Calculated properties

r2SCAN run on SrMg (C2/m) finished: principal EFG component V_zz at the Sr site = -1.23 ×10²¹ V/m², η_Q(Sr) = 0.02, absolute value of eQV_zz/h at the strontium nucleus = 9.10 MHz, highest pure quadrupole resonance frequency of strontium = 1.52 MHz, principal EFG component V_zz at the Mg site = -0.21 ×10²¹ V/m², η_Q(Mg) = 0.92
r²SCAN+rVV10 run on InGaSeS2 (Cmc21) finished: maximum phonon frequency = 413 cm-1, maximum ω_LO(Γ) = 413 cm-1, average phonon frequency = 188 cm-1, Debye temperature from the mean phonon frequency = 361 K, widest phononic band gap = 22 cm-1, ZPE = 35.0 meV/atom